First-principles data

- C4H10CoKN2O7 (P2/c): r2SCAN+U+rVV10 elastic constant C46 -1.4 GPa
- Sr2ZnO3 (Pnma): HSE06 computed smallest direct band-gap energy E_g,dir 4.30 eV, computed E_g^SOC 4.29 eV
- ordered Mg0.125Cd0.875O (P3m1, No. 156), interstitial Cd: r2SCAN with HSE06 band edges (remark: further charges may be stable) double donor level (2+/+) above E_v 1.38 eV, double donor level (2+/+) below E_c 0.08 eV, donor level (+/0) above E_v 1.44 eV, donor level (+/0) below E_c 0.02 eV
- Mn2Co4AlGe (P4/mmm, No. 123), 1 + 1 superlattice: r²SCAN DOS near E_F (about ±0.4 eV) 0.513 states/eV per atom, spin polarization ratio near the Fermi energy 38.79 %, largest atomic spin magnetic moment 2.999 μB